Calculated properties

Within r²SCAN with HSE06 band edges, a vacant In site (VIn) in Bi3In4S10 (space group P-1) (2i site at (0.13, 0.88, 0.06)) (remark: further charges may be stable) is found to have a ZPL (h⁺ capture at q = 0) of 0.85 eV and a crossing-point barrier for nonradiative multiphonon hole capture by the center in charge state 0 of 0.00 eV. Pt3Ag5 (space group Cmmm) was studied in SevenNet-l3i5 (machine-learned potential), where its VRH shear modulus G equals 36.70 GPa, its polycrystalline Young's modulus (Hill) equals 100.8 GPa, its Poisson's ratio (Voigt–Reuss–Hill average) equals 0.374, its isotropic aggregate VP equals 3.651 km/s, its transverse sound velocity vt of the polycrystalline aggregate equals 1.638 km/s and its Debye temperature from elastic wave velocities equals 213.7 K.